First-principles data

tetragonal BaBr6 (barium bromide) (No. 140) by r2SCAN meta-GGA => cell volume V (Z = 4) 1062 Å³
monoclinic trihafnium tetranitride (No. 12) by r2SCAN meta-GGA => volume of the unit cell (14 atoms) 183.8 Å³, volume per atom 13.13 Å³
rhombohedral Ta7C6 (tantalum carbide) (No. 148) by DFT (PBE) => conventional cell volume (hexagonal axes, 39 atoms) 467.2 Å³, volume per atom 11.98 Å³
cubic intermetallic ScAgCd2 (No. 225) by DFT-LDA => cell volume V (Z = 4) 292.1 Å³, volume per atom 18.26 Å³
orthorhombic Cs2P2S5O (No. 44) by HSE06 hybrid DFT => cell volume 647.7 Å³, number of atoms in the cell 20, volume per atom 32.39 Å³
rhombohedral As3P (No. 166) by DFT (PBEsol) => cell volume (hexagonal axes) 471.6 Å³, number of atoms in the cell 24, volume per atom 19.65 Å³
VMoN (Imma) by r2SCAN+SOC => cell volume V (Z = 4) 134.1 Å³
orthorhombic intermetallic YCo2Pb (No. 51) by r2SCAN meta-GGA => cell volume (Z = 2) 155.2 Å³, volume per atom 19.40 Å³
orthorhombic cesium strontium iodide (No. 62) by r2SCAN meta-GGA => volume of the unit cell (20 atoms) 1009 Å³
cubic intermetallic V6AgAu (No. 200) by SG4 => volume of the conventional unit cell 111.5 Å³, number of atoms in the cell 8
fluorite-type AuGa2 by optB86b-vdW => unit-cell volume (12 atoms) 232.1 Å³
tetragonal Cs2PdH4 (cesium palladium hydride) (No. 136) by r2SCAN+rVV10 => volume of the conventional unit cell 329.7 Å³, number of formula units Z 2, volume per atom 23.55 Å³
hexagonal niobium(III) nitride (No. 186) by DFT (PBE) => volume of the unit cell 53.14 Å³, number of atoms in the cell 4
B3 aluminum monophosphide by MS2 => conventional cell volume 164.2 Å³, number of atoms in the cell 8
Li2AuGa (F-43m) by SevenNet-0 (machine-learned potential) => volume of the unit cell 245.1 Å³, number of atoms in the cell 16
monoclinic intermetallic Pt2NiCd (No. 12) by DFT (PBE) => conventional cell volume (8 atoms) 124.0 Å³, volume per atom 15.50 Å³
cubic Ca3Cr2Si3O12 (No. 230) by HSEsol => cell volume V (Z = 8) 1686 Å³
triclinic C30H24CdN4O8 (No. 2) by r2SCAN+rVV10 => cell volume V (67 atoms) 655.3 Å³, volume per atom 9.780 Å³
tetragonal YV2Si2 (yttrium vanadium silicide) (No. 139) by DFT (PBE) => conventional cell volume 166.4 Å³, number of formula units Z 2
trigonal ZrSnS4 (zirconium tin sulfide) (No. 156) by DFT-LDA => unit cell volume (6 atoms) 128.7 Å³
monoclinic Ba6AgSe2I3 (No. 12) by r2SCAN+rVV10 => conventional cell volume (24 atoms) 967.2 Å³, volume per atom 40.30 Å³
kesterite-type Ag2ZnGeSe4 by r2SCAN+rVV10 => volume of the conventional unit cell 390.6 Å³, number of atoms in the cell 16
tetragonal intermetallic LaZn3Al (No. 107) by DFT-LDA => cell volume V 186.1 Å³, number of formula units Z 2
rhombohedral intermetallic Pd6AuIn8 (No. 148) by DFT (PBEsol) => unit-cell volume (hexagonal axes, Z = 3) 874.3 Å³
hexagonal intermetallic SrPdCd4 (No. 187) by optB86b-vdW => conventional cell volume 140.3 Å³, number of formula units Z 1
monoclinic NbSn2Se2S4 (No. 12) by r2SCAN+D3(BJ) => conventional cell volume (Z = 2) 421.5 Å³
orthorhombic yttrium orthotantalate (No. 36) by r2SCAN meta-GGA => cell volume 315.6 Å³, number of atoms in the cell 24
trigonal Li3LuSc2Te6 (lithium lutetium scandium telluride) (No. 162) by rMS-RPBEl => conventional cell volume (12 atoms) 325.1 Å³, volume per atom 27.10 Å³
rhombohedral BaNi2Ge (barium nickel germanide) (No. 166) by r2SCAN meta-GGA => unit cell volume (hexagonal axes, 12 atoms) 245.5 Å³
KHCO3 (P-1) by DFT (PBEsol) => unit cell volume (Z = 2) 150.9 Å³
cubic Rb4Mg3MnF12 (rubidium magnesium manganese fluoride) (No. 229) by r2SCAN+U => cell volume V 553.2 Å³, number of atoms in the cell 40, volume per atom 13.83 Å³
orthorhombic cobalt monosilicide (No. 59) by DFT (PBEsol) => unit-cell volume 43.52 Å³, number of formula units Z 2